Calculated properties

Within r2SCAN, Mg2PdAu6 (space group C2/m, no. 12) is found to have an E_above_hull of 29 meV per atom, an atomisation energy per atom of 3.51 eV atom⁻¹, a total DOS at the Fermi energy of 0.29 per eV per atom, a bare Sommerfeld coefficient of 6.21 mJ/(mol K²), a crystallographic density D_x of 14.49 g cm⁻³ and a heat of formation with spin-orbit effects included of -0.399 eV atom⁻¹.

Within r2SCAN, TaVPdAu (space group P4mm, no. 99) is found to have an E_above_hull of 28 meV per atom, an atomisation energy per atom of 5.28 eV atom⁻¹, a total DOS at the Fermi energy of 0.40 per eV per atom, a bare Sommerfeld coefficient of 3.80 mJ/(mol K²), a crystallographic density D_x of 13.82 g cm⁻³ and a heat of formation with spin-orbit effects included of -0.257 eV atom⁻¹.

Within r2SCAN, LaNiIn4 (space group Pmma, no. 51) is found to have an E_above_hull of 99 meV per atom, an atomisation energy per atom of 3.43 eV atom⁻¹, a total DOS at the Fermi energy of 0.60 per eV per atom, a bare Sommerfeld coefficient of 8.52 mJ/(mol K²) and a crystallographic density D_x of 7.86 g cm⁻³.

MnIr3 (space group Pmmm) was studied in r2SCAN, where its E_above_hull equals 47 meV per atom, its atomisation energy per atom equals 6.36 eV atom⁻¹, its total DOS at the Fermi energy equals 0.73 per eV per atom, its bare Sommerfeld coefficient equals 6.88 mJ/(mol K²), its crystallographic density D_x equals 18.79 g cm⁻³ and its heat of formation with spin-orbit effects included equals -0.210 eV atom⁻¹.

Within r2SCAN, MgNiIrIn (space group F-43m, no. 216) is found to have an E_above_hull of 51 meV per atom, an atomisation energy per atom of 4.24 eV atom⁻¹, a total DOS at the Fermi energy of 0.36 per eV per atom, a bare Sommerfeld coefficient of 3.40 mJ/(mol K²), a crystallographic density D_x of 10.61 g cm⁻³ and a heat of formation with spin-orbit effects included of -0.256 eV atom⁻¹.

Within r2SCAN, ScTiCuGa (space group F-43m, no. 216) is found to have an E_above_hull of 80 meV per atom, an atomisation energy per atom of 4.23 eV atom⁻¹, a total DOS at the Fermi energy of 0.30 per eV per atom, a bare Sommerfeld coefficient of 2.84 mJ/(mol K²) and a crystallographic density D_x of 5.68 g cm⁻³.

Within r2SCAN, ordered BaMg0.5Zn1.5Ag2 (space group P-4m2, no. 115) is found to have an E_above_hull of 67 meV per atom, an atomisation energy per atom of 2.36 eV atom⁻¹, a total DOS at the Fermi energy of 0.48 per eV per atom, a bare Sommerfeld coefficient of 5.70 mJ/(mol K²) and a crystallographic density D_x of 6.41 g cm⁻³.

Within r2SCAN, MnRh5S (space group P4/mmm, no. 123) is found to have an E_above_hull of 79 meV per atom, an atomisation energy per atom of 5.01 eV atom⁻¹, a total DOS at the Fermi energy of 0.77 per eV per atom, a bare Sommerfeld coefficient of 12.74 mJ/(mol K²) and a crystallographic density D_x of 10.22 g cm⁻³.

Ca2TiIr4Ge3 (space group P-4m2, no. 115) was studied in r2SCAN, where its E_above_hull equals 8 meV per atom, its atomisation energy per atom equals 5.68 eV atom⁻¹, its total DOS at the Fermi energy equals 0.42 per eV per atom, its bare Sommerfeld coefficient equals 9.9 mJ/(mol K²), its crystallographic density D_x equals 10.24 g cm⁻³ and its heat of formation with spin-orbit effects included equals -0.762 eV atom⁻¹.

Nb2Rh3Pt3 (space group Pmmm, no. 47) was studied in r2SCAN, where its E_above_hull equals 6 meV per atom, its atomisation energy per atom equals 6.44 eV atom⁻¹, its total DOS at the Fermi energy equals 0.50 per eV per atom, its bare Sommerfeld coefficient equals 9.44 mJ/(mol K²), its crystallographic density D_x equals 14.92 g cm⁻³ and its heat of formation with spin-orbit effects included equals -0.656 eV atom⁻¹.

NbVAl2 (space group P4/mmm, no. 123) was studied in r2SCAN, where its E_above_hull equals 76 meV per atom, its atomisation energy per atom equals 4.90 eV atom⁻¹, its total DOS at the Fermi energy equals 0.35 per eV per atom, its bare Sommerfeld coefficient equals 3.32 mJ/(mol K²) and its crystallographic density D_x equals 5.27 g cm⁻³.

Ce3VO6 (space group R-3, no. 148) was studied in r2SCAN+U, where its E_above_hull equals 71 meV per atom, its total DOS at the Fermi energy equals 0.70 per eV per atom, its bare Sommerfeld coefficient equals 16.5 mJ/(mol K²) and its crystallographic density D_x equals 6.24 g cm⁻³.

V3FeRu (space group C2/m, no. 12) was studied in r2SCAN, where its E_above_hull equals 97 meV per atom, its atomisation energy per atom equals 5.19 eV atom⁻¹, its total DOS at the Fermi energy equals 0.74 per eV per atom, its bare Sommerfeld coefficient equals 8.70 mJ/(mol K²) and its crystallographic density D_x equals 7.96 g cm⁻³.

Within r2SCAN, PtSc4Se2S (space group P2/m, no. 10) is found to have an E_above_hull of 74 meV per atom, an atomisation energy per atom of 5.45 eV atom⁻¹, a total DOS at the Fermi energy of 0.56 per eV per atom, a bare Sommerfeld coefficient of 10.56 mJ/(mol K²), a crystallographic density D_x of 5.87 g cm⁻³ and a heat of formation with spin-orbit effects included of -1.724 eV atom⁻¹.

LiNdGe2 (space group Pnma) was studied in r2SCAN, where its E_above_hull equals 0.0 meV per atom, its total DOS at the Fermi energy equals 0.28 per eV per atom, its bare Sommerfeld coefficient equals 2.64 mJ/(mol K²) and its crystallographic density D_x equals 5.96 g cm⁻³.

Within r2SCAN, Ir2Ga9 (space group P2_1/c, no. 14) is found to have an E_above_hull of 1 meV per atom, an atomisation energy per atom of 3.93 eV atom⁻¹, a total DOS at the Fermi energy of 0.20 per eV per atom, a bare Sommerfeld coefficient of 5.3 mJ/(mol K²), a crystallographic density D_x of 9.30 g cm⁻³ and a heat of formation with spin-orbit effects included of -0.302 eV atom⁻¹. Measurements on Ir2Ga9 (Rh2Ga9 type, Pc) find a Sommerfeld coefficient of 6.9 mJ/(mol K²).